First-principles data

At the MACE-MPA-0 (machine-learned potential) level, CdPb3S6Sn2 (space group Amm2, no. 38) shows a cell volume of 619.1 Å³ and a number of formula units Z of 2. At the hybrid DFT (HSE06) level, disodium metasilicate (space group Cmc21, no. 36) shows a cell volume (Z = 4) of 309.8 Å³ and a volume per atom of 12.91 Å³. At the DFT (r2SCAN) level, Ga2In2P3Sb (space group Amm2, no. 38) shows a cell volume of 400.3 Å³ and a number of formula units Z of 2. According to DFT (r2SCAN), LaPd6Zn (space group P4/mmm, no. 123) has a cell volume (Z = 1) of 133.0 Å³. According to DFT (r2SCAN), La5Pt2Ru2 (space group Cmce, no. 64) has a cell volume (36 atoms) of 916.9 Å³ and a volume per atom of 25.47 Å³. At the DFT-PBEsol level, SrTiIrGa (space group F-43m) shows a cell volume of 280.4 Å³ and a number of atoms in the cell of 16. According to PET-MAD-S 1.6+D3(BJ) (machine-learned potential), ZnGa2SiO6 (space group P-3m1) has a cell volume (10 atoms) of 107.0 Å³. According to DFT-PBEsol, PtSbSe (space group Pmn21, no. 31) has a cell volume of 132.6 Å³ and a number of atoms in the cell of 6.